Calculated properties

r2SCAN with HSE06 band edges run on In2HgCu2S5 in Cm, iron-for-copper substitution (FeCu), Wyckoff 2a (0, 0, 0), at the chemical potential limit that most favors the defect (remark: further charges may be stable) finished: formation energy (charge +2, Fermi level at VBM) = 0.05 eV, formation energy (charge +1, Fermi level at VBM) = 0.09 eV